First-principles data

Task: estimate the r2SCAN+rVV10 result for Nb2S in P4/nmm (+3% uniaxial strain along [110]).
Answer: density of states within about 0.2 eV of the Fermi energy 0.620 states/eV per atom, strain energy 12.42 meV per atom and axial stress under uniaxial loading (tensile positive) 7.591 GPa

Task: estimate the vdW-DF3-opt2 result for Ta₄Nb₃Ti in #123.
Answer: density of states within about 0.2 eV of the Fermi energy 1.617 states/eV per atom

Task: estimate the r2SCAN+SOC result for Zr₂AlC MAX phase in #194.
Answer: density of states within about 0.2 eV of the Fermi energy 0.314 states/eV per atom

Task: estimate the DFT-PBEsol result for AgSn₂ in #58.
Answer: density of states within about 0.2 eV of the Fermi energy 0.394 states/eV per atom

Task: estimate the DFT-r2SCAN result for La₂InO₂ in #139 (+1.6% biaxial strain in the (001) plane) (remark: doubtful: the average over energy may be far from the value at the Fermi level itself, and can even change the other way).
Answer: density of states within about 0.2 eV of the Fermi energy 0.978 states/eV per atom

Q: What does r2SCAN+D3(BJ)-ATM give for Pt₄Pd in #166?
A: The density of states within about 0.2 eV of the Fermi energy is 1.733 states/eV per atom.

Q: What does DFT-PBEsol give for purple plague (AuAl₂) in #225 (+2% uniaxial strain along [110], other dimensions held)?
A: The density of states within about 0.2 eV of the Fermi energy is 0.307 states/eV per atom, the average vF is 10.77 10⁵ m/s, the strain energy is 3.506 meV per atom and the axial stress under uniaxial loading (tensile positive) is 3.189 GPa.

Q: What does DFT-r2SCAN give for L12 ZrPt3 in Pm-3m (+1.5% biaxial strain in the (001) plane)?
A: The density of states within about 0.2 eV of the Fermi energy is 0.139 states/eV per atom, the strain energy is 7.729 meV per atom and the avg. in-plane stress (+ = tension) is 4.933 GPa.

Q: What does DFT (LDA) give for LaGe2Al2 in I4/mmm?
A: The density of states within about 0.2 eV of the Fermi energy is 0.432 states/eV per atom.

Q: What does DFT (LDA) give for Mn₃Ga₂Al in #65 (+3% shear strain between [010] and [001])?
A: The density of states within about 0.2 eV of the Fermi energy is 0.551 states/eV per atom, the spin polarization near EF is -29.67 % and the maximum spin magnetic moment on a single atom is 2.384 Bohr magnetons.

Q: What does HSE12s give for Ti₄Ga₂CN in #164 (remark: doubtful: the average over energy may be far from the value at the Fermi level itself, and can even change the other way)?
A: The density of states within about 0.2 eV of the Fermi energy is 0.334 states/eV per atom.

Q: What does DFT-r2SCAN give for Hf₂Ru₂SiGe₃ in #38 (on the lattice of Hf2Ni2SiGe3)?
A: The density of states within about 0.2 eV of the Fermi energy is 0.481 states/eV per atom.

Q: What does mBEEF give for AuMnO2 in R-3m?
A: The density of states within about 0.2 eV of the Fermi energy is 0.429 states/eV per atom, the average vF is 2.506 10⁵ m/s, the spin polarization near EF is 99.99 % and the maximum spin magnetic moment on a single atom is 3.940 Bohr magnetons.

Task: estimate the r2SCAN+rVV10 result for the MgHf₂S₄ (0 0 1) surface in #12 (11.0 Å film) (remark: doubtful).
Answer: density of states within about 0.2 eV of the Fermi energy 0.409 states/eV per atom

Task: estimate the DFT-PBEsol result for the La₂WMoC₃ (0 1 0) surface in #8 (5.1 Å film).
Answer: density of states within about 0.2 eV of the Fermi energy 0.543 states/eV per atom

Q: What does DFT (LDA) give for NiBr3 in R-3c?
A: The density of states within about 0.2 eV of the Fermi energy is 0.989 states/eV per atom.

Q: What does DFT-HSE06 give for the LaZn₄ (1 1 0) surface in #63 (10.6 Å film)?
A: The density of states within about 0.2 eV of the Fermi energy is 0.511 states/eV per atom.

Q: What does DFT-HSE06 give for NbW4Mo in C2/m?
A: The density of states within about 0.2 eV of the Fermi energy is 0.300 states/eV per atom, the isotropic shear modulus μ (Hill approximation) is 144.7 GPa, the Young's modulus E in the Hill approximation is 373.9 GPa, the ν (Hill average) is 0.292, the longitudinal wave speed cL in a polycrystal is 5.552 km/s and the polycrystalline transverse sound velocity is 3.008 km/s.

Task: estimate the MGGAC result for TiW₂Mn in #129 (-1.2% biaxial strain in the (001) plane).
Answer: density of states within about 0.2 eV of the Fermi energy 0.520 states/eV per atom

Q: What does DFT-PBEsol give for IrPtNi3Al5 in P4mm (+2.4% biaxial strain in the (001) plane)?
A: The density of states within about 0.2 eV of the Fermi energy is 0.361 states/eV per atom, the strain energy is 7.781 meV per atom and the avg. in-plane stress (+ = tension) is 3.933 GPa.

Task: estimate the DFT-PBEsol result for Cr6InSi in Pm-3 (+2% biaxial strain in the (001) plane).
Answer: density of states within about 0.2 eV of the Fermi energy 0.644 states/eV per atom, strain energy 12.47 meV per atom and avg. in-plane stress (+ = tension) 7.906 GPa

Q: What does r2SCAN-L give for YCu₃B₂ in #191?
A: The density of states within about 0.2 eV of the Fermi energy is 0.510 states/eV per atom.

Task: estimate the DFT-r2SCAN result for TaMo2C in P63/mmc.
Answer: density of states within about 0.2 eV of the Fermi energy 0.698 states/eV per atom

Q: What does rev-vdW-DF2 give for Sr₂Zn₂In₂GaPb₃ in #5?
A: The density of states within about 0.2 eV of the Fermi energy is 0.356 states/eV per atom.